{"compound": "ordered Pt₃Sb₀.₅As₀.₅", "space_group": "#107", "method": "DFT-PBE", "cell volume [Å³]": 268.6, "number of atoms in the cell": 16}
{"compound": "PbSi5C4Ge2", "space_group": "Pmm2", "method": "GFN1-xTB (tight binding)", "cell volume [Å³]": 183.6, "number of atoms in the cell": 12}
{"compound": "WMoSn", "space_group": "I4/mmm", "method": "DFT-HSE06", "cell volume [Å³]": 221.6, "number of formula units Z": 4, "volume per atom [Å³]": 18.47}
{"compound": "Sn₂ZnMgO₆", "space_group": "#146", "method": "PBE+D3", "cell volume (hexagonal axes) [Å³]": 355.2, "number of formula units Z": 3}
{"compound": "half-Heusler LuPtBi", "space_group": "F-43m", "method": "DFT-PBE", "cell volume (Z = 4) [Å³]": 297.5}
{"compound": "NaZnPO₄ (sodium zinc phosphate)", "space_group": "#14", "method": "DFT-r2SCAN", "cell volume [Å³]": 334.3, "number of atoms in the cell": 28}
{"compound": "TiNiCoTa", "space_group": "#216", "method": "PET-OMat-S (machine-learned potential)", "cell volume (Z = 4) [Å³]": 222.9}
{"compound": "InNiNd", "space_group": "#189", "method": "DFT-r2SCAN", "cell volume (9 atoms) [Å³]": 192.3}
{"compound": "Zn₃PdSr", "space_group": "#107", "method": "DFT-HSE06", "cell volume (10 atoms) [Å³]": 207.8, "volume per atom [Å³]": 20.78}
{"compound": "CuIrSc₂", "space_group": "#123", "method": "DFT-r2SCAN", "cell volume (Z = 1) [Å³]": 66.88, "volume per atom [Å³]": 16.72}
{"compound": "AuCuNiSe", "space_group": "#11", "method": "r²SCAN+rVV10", "cell volume (32 atoms) [Å³]": 491.2}
{"compound": "LiAgSiF6", "space_group": "P-31c", "method": "r²SCAN+rVV10", "cell volume [Å³]": 216.9, "number of formula units Z": 2}